DFT results

Formula; Symmetry; Functional; Maximum TSM electromechanical coupling k² [%]; Largest thin-film piezoelectric coefficient e31,f [C/m²]; Maximum energy harvesting figure of merit [GPa]
monoclinic GeV3O9; Cc; r²SCAN+U and HSE06; 0.3; 0.11; 0.14
SrB4O7; Pmn21; r2SCAN meta-GGA; 1.0; 0.65; 5.1
GaCrWO6; P42nm; r²SCAN+U and HSE06; 0.3; 0.28; 0.41
triclinic yttrium aluminum oxide (Y4Al4O11); P1; r2SCAN meta-GGA; 0.6; 0.53; 1.6
tetragonal GeS2; I-42d; r2SCAN meta-GGA; 0.6; 0.16; 0.3
orthorhombic Li4Zn(NH2)6; C222_1; r2SCAN meta-GGA; 0.0; 0.03; 0.02
Cu3NbTeSe3; R3m; r2SCAN meta-GGA; 1.0; 0.16; 0.38
InB4O7; Pmn21; r²SCAN and HSE06; 16.8; 1.78; 17.7
51R-SiC; R3m; r2SCAN meta-GGA; 0.0; 0.01; 0
rhombohedral RbCd(NO2)3; R3; r2SCAN meta-GGA; 3.0; 0.24; 0.98
orthorhombic strontium scandium aluminum selenide (Sr2ScAlSe5); Cmc2_1; r²SCAN+rVV10 and r²SCAN; 0.6; 0.29; 0.68
orthorhombic ordered Mg0.5Cd0.5Se; Pmc2_1; r²SCAN+rVV10 and r²SCAN; 4.4; 0.38; 1.9